Computed values

formula; space group; functional; remark; result
Ag₃TaSe₄; P4̄3m; r2SCAN+rVV10; -; magnetic moment 0.00 μB/formula unit
K₃SbO₃; P2₁3; DFT-r2SCAN; -; net moment per formula unit 0.00 μB
Ca2GeO4; Pbam; r2SCAN+rVV10; -; total magnetic moment 0.00 μB per formula unit
vacancy-ordered double perovskite Cs₂PtBr₆; -; r2SCAN+rVV10; -; magnetic moment 0.00 μB/formula unit
RuVO3; R-3; DFT-PBEsol; "doubtful: the smearing may have much effect on the result; another spin order may be lower"; magnetic moment 0.99 μB per formula unit
MnFe₆Al₅; Cmmm; DFT-HSE06; other calculations of this phase find no net moment; total magnetic moment 17.06 μB per formula unit
GaCrTe3; Pnma; r2SCAN+rVV10; -; total magnetic moment 3.0 μB per formula unit
Ba3FeSb2O6; P-3m1; WC; another spin order may be lower; magnetic moment 4.10 μB/formula unit